Calculated properties

## NZP-type rubidium zirconium phosphate, at 300 K
r2SCAN results
CV: 1.86 MJ/(m³ K)

## AgScO2(0001) on a SiS2(100) substrate
r2SCAN+rVV10 results
work of separation per unit area: 0.518 J/m²
d_min (film–substrate): 2.37 angstrom
interfacial dipole energy: 0.334 eV